DFT results

formula & space group & system & functional & result \\
\hline
FeNbSe2 & P21/c & - & r2SCAN+rVV10 & Fermi-level density of states 0.19 per eV per atom \\
NbNi & R3̄m, #166 & - & PBEsol+DMFT at 600 K with a fixed double counting & share of the density of states projected onto magnetic ions at the poorer gap edge in dynamical mean-field theory (0 if there is no gap or a wide band sets it) 0.00 % \\
Pt₃AuPb₄ & P3̄m1, #164 & (101̄0) slab, slab: large & RPBE & RPBE adsorption energy of H -0.23 eV; RPBE adsorption energy of S -0.40 eV; RPBE adsorption energy difference E_ads(H) − E_ads(S) 0.16 eV \\
SrTeO4 & C2/c & (001) surface, 8.2 Å film & DFT (PBEsol) & surface ionization potential 5.68 eV \\